1. Fm-3m Pt(110) on a F-43m InSb(110) substrate: r2SCAN+rVV10 shortest distance across 2.53 Å, interface dipole 1.07 eV
2. Cmc21 Si2N2O(100) on P63/mmc MoS2(0001): r2SCAN+rVV10 shortest distance across 2.74 Å
3. I4/mmm ZrH2(112) on P2/c InTaO4(010): r2SCAN+rVV10 shortest distance across 2.09 Å, interface dipole -1.15 eV
4. P2_13 RhSi(100) on an I4_1/amd ZrSiO4(110) substrate: r2SCAN+rVV10 shortest distance across 1.75 Å, interface dipole 0.27 eV
5. R-3m SmSI(0001) on a Fd-3m Si(111) substrate: r2SCAN+rVV10 shortest distance across 3.60 Å
6. F-43m CdS(100) on a P-4m2 AlInP2(001) [zincblende (100)] substrate, fit 4: r2SCAN+rVV10 shortest distance across 2.37 Å
7. F-43m AlAs(100) on an I-42d MgGeP2(001) substrate, fit 2: r2SCAN+rVV10 shortest distance across 2.38 Å
8. Fm-3m ScSe(100) on a F-43m TiPtSn(100) substrate: r2SCAN+rVV10 shortest distance across 2.62 Å, interface dipole -1.36 eV